DFT results

TaMnCo4 (F-43m); r2SCAN; states at Fermi level with spin-orbit coupling 0.86 per eV per atom; cohesive energy with spin-orbit coupling 5.03 eV/atom